Simulation summary

| formula | symmetry | theory | result |
|---|---|---|---|
| Fr<sub>2</sub>SiS<sub>4</sub> | C2/m, #12 | r²SCAN+rVV10 | field gradient Vzz (Si) -4.23 ×10²¹ V/m²; field gradient's asymmetry (Si) 0.33 |
| Ti<sub>2</sub>Mo<sub>3</sub>Si<sub>4</sub> | P2<sub>1</sub>/c, #14 | DFT-r2SCAN | field gradient Vzz (Ti) 0.86 ×10²¹ V/m²; field gradient's asymmetry (Ti) 0.32; quadrupole coupling size (Ti) 5.11 MHz; highest NQR line (Ti) 1.08 MHz |
| Sc2ZrTiP4 | P2/m, no. 10 | DFT-r2SCAN | field gradient Vzz (Zr) -1.32 ×10²¹ V/m²; field gradient's asymmetry (Zr) 0.49; quadrupole coupling size (Zr) 5.63 MHz; highest NQR line (Zr) 1.62 MHz; field gradient Vzz (Ti) -0.82 ×10²¹ V/m²; field gradient's asymmetry (Ti) 0.42 |
| C<sub>22</sub>H<sub>16</sub>Cl<sub>2</sub>CuN<sub>8</sub>O<sub>8</sub> | P-1, #2 | r²SCAN+rVV10 | field gradient Vzz (Cu) -10.3 ×10²¹ V/m²; field gradient's asymmetry (Cu) 0.12; quadrupole coupling size (Cu) 55.0 MHz; highest NQR line (Cu) 27.6 MHz; field gradient Vzz (Cl) 0.90 ×10²¹ V/m²; field gradient's asymmetry (Cl) 0.57 |
| CaCuMnTe<sub>3</sub> | P2<sub>1</sub>/m, #11 | r²SCAN+rVV10 | field gradient Vzz (Ca) 1.67 ×10²¹ V/m²; field gradient's asymmetry (Ca) 0.18; quadrupole coupling size (Ca) 1.65 MHz; highest NQR line (Ca) 0.352 MHz; field gradient Vzz (Cu) -1.62 ×10²¹ V/m²; field gradient's asymmetry (Cu) 0.53 |
| Mg<sub>2</sub>Ag<sub>5</sub>Al<sub>3</sub> | C2/m, #12 | DFT-r2SCAN | field gradient Vzz (Mg) -0.69 ×10²¹ V/m²; field gradient's asymmetry (Mg) 0.30; quadrupole coupling size (Mg) 3.34 MHz; highest NQR line (Mg) 0.986 MHz |
| Mg<sub>2</sub>FeIr<sub>5</sub>B<sub>2</sub> | P4/mbm, #127 | DFT-r2SCAN | field gradient Vzz (Mg) -0.43 ×10²¹ V/m²; field gradient's asymmetry (Mg) 0.51; quadrupole coupling size (Mg) 2.07 MHz; highest NQR line (Mg) 0.594 MHz; field gradient Vzz (Fe) 0.55 ×10²¹ V/m²; field gradient's asymmetry (Fe) 0.62 |
| LiFeGe2O6 | C2/c | r²SCAN+U | field gradient Vzz (Li) 0.134 ×10²¹ V/m²; field gradient's asymmetry (Li) 1; quadrupole coupling size (Li) 0.130 MHz; highest NQR line (Li) 0.075 MHz; field gradient Vzz (Fe) -3.77 ×10²¹ V/m²; field gradient's asymmetry (Fe) 0.63 |